Simulation summary

MgCu2SiS4 [I-42m], +0.75% biaxial strain in the (001) plane by DFT (LDA) -> energy relative to the unstrained cell 0.587 meV/atom, mean in-plane stress, positive in tension 0.761 GPa
PtSe [P42/mmc] by DFT-r2SCAN -> density 10.51 g/cm³, energy above competing phases 17 meV/atom, cohesive energy 4.48 eV/atom